Calculations on melt-quenched amorphous W79B21 with r2SCAN meta-GGA (remark: a learned potential made the glass; this method failed its lab check) yield a total thermal conductivity at 600 K of 10.2 W m-1 K-1. Calculations on amorphous Zr74Ir26 with r2SCAN meta-GGA (remark: a learned potential made the glass; this method failed its lab check) yield a total thermal conductivity at 600 K of 9.77 W m-1 K-1.